Simulation summary

r2SCAN run on intermetallic HfAu₅ (space group Cmmm) finished: reflectance (450 nm) = 41 %, reflectance (550 nm) = 44 %, reflectance (633 nm) = 54 %, reflectance (650 nm) = 55 %
r2SCAN run on intermetallic CaMg₉Al₃ (space group C2/m) finished: reflectance (450 nm) = 82 %, reflectance (550 nm) = 81 %, reflectance (633 nm) = 81 %, reflectance (650 nm) = 81 %
r2SCAN run on intermetallic ZrPd₃Au₂ (space group Cmmm) finished: reflectance (450 nm) = 54 %, reflectance (550 nm) = 53 %, reflectance (633 nm) = 54 %, reflectance (650 nm) = 54 %
r2SCAN run on C₂GePTa₄ (space group P6̄m2) finished: reflectance (450 nm) = 50 %, reflectance (550 nm) = 54 %, reflectance (633 nm) = 58 %, reflectance (650 nm) = 57 %
r2SCAN run on intermetallic W₂Co (space group I4/mcm) finished: reflectance (450 nm) = 55 %, reflectance (550 nm) = 57 %, reflectance (633 nm) = 58 %, reflectance (650 nm) = 58 %
r2SCAN+U run on gadolinium nickel oxide (GdNi₂O₄) (space group Fd3̄m) finished: reflectance (450 nm) = 5 %, reflectance (550 nm) = 23 %, reflectance (633 nm) = 30 %, reflectance (650 nm) = 29 %
r2SCAN run on intermetallic Fe₂Rh₅Cu (space group I4/mmm) finished: reflectance (450 nm) = 70 %, reflectance (550 nm) = 72 %, reflectance (633 nm) = 71 %, reflectance (650 nm) = 71 %
r2SCAN run on Ba3Au2 (space group P-3m1) finished: reflectance (450 nm) = 32 %, reflectance (550 nm) = 57 %, reflectance (633 nm) = 60 %, reflectance (650 nm) = 63 %
r2SCAN+rVV10 run on barium strontium copper telluride (BaSrCuTe₃) (space group Cmcm) finished: reflectance (450 nm) = 23 %, reflectance (550 nm) = 17 %, reflectance (633 nm) = 12 %, reflectance (650 nm) = 11 %
r2SCAN run on ordered Ag₃In₀.₂Al₀.₈ (space group P4/mmm) finished: reflectance (450 nm) = 65 %, reflectance (550 nm) = 80 %, reflectance (633 nm) = 78 %, reflectance (650 nm) = 77 %
r2SCAN run on platinum antimonide (Pt₃Sb) (space group Cmmm) finished: reflectance (450 nm) = 61 %, reflectance (550 nm) = 60 %, reflectance (633 nm) = 58 %, reflectance (650 nm) = 57 %
r2SCAN run on intermetallic Zr₃Cu₂Zn (space group P4/mmm) finished: reflectance (450 nm) = 44 %, reflectance (550 nm) = 54 %, reflectance (633 nm) = 55 %, reflectance (650 nm) = 55 %
r2SCAN run on LaMg6Sn6 (space group Immm) finished: reflectance (450 nm) = 63 %, reflectance (550 nm) = 63 %, reflectance (633 nm) = 64 %, reflectance (650 nm) = 64 %
r2SCAN run on calcium yttrium scandium sulfide (CaY₂ScS₄) (space group P2/m) finished: reflectance (450 nm) = 4 %, reflectance (550 nm) = 58 %, reflectance (633 nm) = 73 %, reflectance (650 nm) = 75 %
r2SCAN run on palladium aluminum phosphide (Pd₆Al₂P) (space group P6̄2m) finished: reflectance (450 nm) = 52 %, reflectance (550 nm) = 61 %, reflectance (633 nm) = 53 %, reflectance (650 nm) = 51 %
r2SCAN run on intermetallic LaZn₃Ga₄ (space group P4/mmm) finished: reflectance (450 nm) = 65 %, reflectance (550 nm) = 62 %, reflectance (633 nm) = 61 %, reflectance (650 nm) = 61 %
r2SCAN run on CaPdAg2 (space group Cmcm) finished: reflectance (450 nm) = 44 %, reflectance (550 nm) = 54 %, reflectance (633 nm) = 60 %, reflectance (650 nm) = 62 %
r2SCAN run on intermetallic FeNiIr₄Ga₂ (space group P4/mmm) finished: reflectance (450 nm) = 58 %, reflectance (550 nm) = 55 %, reflectance (633 nm) = 56 %, reflectance (650 nm) = 56 %
r2SCAN run on Y3Au2In (space group P4/mmm) finished: reflectance (450 nm) = 48 %, reflectance (550 nm) = 48 %, reflectance (633 nm) = 51 %, reflectance (650 nm) = 52 %
r2SCAN run on Zr2Ti2GaC3 (space group P63/mmc) finished: reflectance (450 nm) = 44 %, reflectance (550 nm) = 47 %, reflectance (633 nm) = 50 %, reflectance (650 nm) = 51 %
r2SCAN run on RuBiAsO (space group P4/nmm) finished: reflectance (450 nm) = 44 %, reflectance (550 nm) = 48 %, reflectance (633 nm) = 48 %, reflectance (650 nm) = 47 %
r2SCAN+rVV10 run on copper arsenide (Cu₇As) (space group Pmmn) finished: reflectance (450 nm) = 58 %, reflectance (550 nm) = 68 %, reflectance (633 nm) = 72 %, reflectance (650 nm) = 73 %
r2SCAN run on SrIrAl9 (space group P63/mmc) finished: reflectance (450 nm) = 64 %, reflectance (550 nm) = 62 %, reflectance (633 nm) = 62 %, reflectance (650 nm) = 62 %
r2SCAN run on intermetallic Zr₄Ir₂In₅ (space group P2/m) finished: reflectance (450 nm) = 51 %, reflectance (550 nm) = 54 %, reflectance (633 nm) = 55 %, reflectance (650 nm) = 56 %